Simulation summary

When orthorhombic B3As2Sb (Imm2) (+1.2% equibiaxial strain in (010)) is calculated with PBEsol (remark: doubtful), the ε(0) is 11.